Computed values

Compound  Symmetry  Method  Result
CsTa2CP2  P4/mmm  DFT-PBE  cell volume V (6 atoms) 138.1 Å³
AuNa3  I4/mmm  DFT-PBEsol  volume of the unit cell (8 atoms) 189.7 Å³